Within r2SCAN meta-GGA, Rh2Zn5 intermetallic in #166 is found to have a cell volume per atom of 13.7 Å^3/atom.

Within vdW-DF2, hcp Fe (+1.5% shear strain between [0001] and [1-100]) is found to have a D(E) averaged from about 0.2 eV below to about 0.2 eV above EF of 1.433 states/eV per atom, an average Fermi velocity of 3.314 10⁵ m/s, an E_strained − E_unstrained of 1.051 meV per atom and a shearing stress of 2.054 GPa.